Calculated properties

Ni7Cu5 (Pmm2); r2SCAN; formation energy 0.04 eV per atom
TiCoIr (Imma, #74); r2SCAN; formation energy -0.40 eV per atom
Ti$_{2}$Ru$_{2}$Si (P-3m1, #164); r2SCAN; formation energy -0.85 eV per atom
Ta$_{2}$Se$_{5}$ (C2/m, #12); r2SCAN+rVV10; formation energy -0.79 eV per atom